DFT results

Task: estimate the r2SCAN+rVV10 result for monoclinic cesium hexabromobismuthate(III) (Cs<sub>3</sub>BiBr<sub>6</sub>) in C2/c.
Answer: static dielectric constant ε<sub>0</sub> 9.3

Q: What does r²SCAN give for tetragonal Ba<sub>2</sub>WO<sub>5</sub> (barium tungsten oxide) in P4mm?
A: The static dielectric constant ε<sub>0</sub> is 18.1.

Q: What does r2SCAN+rVV10 give for trigonal cesium silver bismuth chloride (Cs<sub>2</sub>AgBiCl<sub>6</sub>) in P-3m1?
A: The static dielectric constant ε<sub>0</sub> is 9.0.

Task: estimate the PBEsol result for NaMgF3 in Pnma.
Answer: static dielectric constant ε<sub>0</sub> 7.3

Q: What does PBEsol give for trigonal ordered ZnS<sub>0.5</sub>Se<sub>0.5</sub> in P3m1 (-2.25% uniaxial strain along [0001], other dimensions held)?
A: The static dielectric constant ε<sub>0</sub> is 9.2.

Q: What does PBEsol give for rock-salt cesium hydride?
A: The static dielectric constant ε<sub>0</sub> is 9.7.

Task: estimate the PBEsol result for rhombohedral boron subphosphide (B<sub>6</sub>P) in R-3m (-2% biaxial strain in the (10-10) plane).
Answer: static dielectric constant ε<sub>0</sub> 8.0

Q: What does r²SCAN give for hexagonal LaThTaO<sub>6</sub> (lanthanum thorium tantalum oxide) in P-62c?
A: The static dielectric constant ε<sub>0</sub> is 20.4.

Task: estimate the r2SCAN+rVV10 result for hexagonal Ra<sub>2</sub>CaCl<sub>6</sub> (radium calcium chloride) in P-62m.
Answer: static dielectric constant ε<sub>0</sub> 10.4

Q: What does r2SCAN+rVV10 give for SnO in Pmc21?
A: The static dielectric constant ε<sub>0</sub> is 13.5.
In experiments on SnO (tP4, P4/nmm), the static permittivity is 9.72.

Q: What does PBEsol give for anatase HfO2 in I41/amd?
A: The static dielectric constant ε<sub>0</sub> is 12.8.
Experimentally, HfO2 (phase not stated) has a static permittivity of 24.

Q: What does PBE give for zinc-blende CdTe in F-43m (remark: doubtful)?
A: The static dielectric constant ε<sub>0</sub> is 13.3.
In experiments on it, the static permittivity is 10.2 (zincblende, 300 K).

Task: estimate the r2SCAN+rVV10 result for K2TeI2Cl4 in I4/m.
Answer: static dielectric constant ε<sub>0</sub> 7.9

Q: What does r²SCAN give for LiRaCl3 in Pm-3m?
A: The static dielectric constant ε<sub>0</sub> is 18.4.

Q: What does r2SCAN+rVV10 give for Bi2Se3 in C2/m?
A: The static dielectric constant ε<sub>0</sub> is 44.8.
Experimentally, Bi2Se3 (R-3m) has a static permittivity of 113 (in the basal plane).

Q: What does LDA give for tetragonal Pb<sub>2</sub>ZrTiO<sub>4</sub>S<sub>2</sub> in I4mm?
A: The static dielectric constant ε<sub>0</sub> is 34.9.